Simulation summary

At the PBE+D4 level, tetragonal AlGaP₂ (#115) shows a cell volume V (4 atoms) of 80.92 Å³. At the DFT (PBEsol) level, trigonal CdGeTeO₆ (#149) shows a unit cell volume of 108.3 Å³, a number of formula units Z of 1 and a volume per atom of 12.04 Å³. At the r2SCAN meta-GGA level, monoclinic La₄Pt₃Ge₄ (#8) shows a unit cell volume of 543.4 Å³ and a number of formula units Z of 2. At the r2SCAN meta-GGA level, cubic NbCo (#221) shows a conventional cell volume (2 atoms) of 29.28 Å³. At the vdW-DF3-opt2 level, tetragonal LaAuSb₂ (#129) shows a unit cell volume (Z = 2) of 207.6 Å³. At the r2SCAN+rVV10 level, orthorhombic TaI₂Br₂ (#71) shows a cell volume of 651.4 Å³ and a number of formula units Z of 4. According to HSE06 hybrid DFT, orthorhombic TlBr₂ (#52) has a unit cell volume of 949.9 Å³ and a number of formula units Z of 8. According to BEEF-vdW, tetragonal Sb₂O₂Se (#139) has a volume of the unit cell (10 atoms) of 177.0 Å³. At the r2SCAN meta-GGA level, TbTiGe (I4/mmm) shows a unit cell volume (12 atoms) of 254.9 Å³ and a volume per atom of 21.24 Å³. At the r2SCAN meta-GGA level, cubic MnSc₂O₄ (#227) shows a cell volume (Z = 8) of 687.1 Å³. According to r2SCAN meta-GGA, orthorhombic ZnFe₂S₃ (#36) has a unit cell volume of 465.1 Å³ and a number of atoms in the cell of 24. According to DFT (PBEsol), MnFeAl4 (P4/mmm) has a conventional cell volume (Z = 1) of 76.38 Å³. According to r2SCAN meta-GGA, tetragonal CaLaBe₄Si₄ (#123) has a unit cell volume (Z = 1) of 156.3 Å³. According to r2SCAN meta-GGA, monoclinic Au₆In₂Sn (#12) has a unit cell volume (18 atoms) of 360.6 Å³ and a volume per atom of 20.04 Å³. At the DFT (PBEsol) level, rhombohedral PbLaZnNbO₆ (#146) shows a unit cell volume (hexagonal axes, 30 atoms) of 386.8 Å³. According to PET-OMat-S (machine-learned potential), Mn3Sn (Pm-3m) (remark: not the ground state) has a unit cell volume of 50.39 Å³, a number of atoms in the cell of 4 and a volume per atom of 12.60 Å³.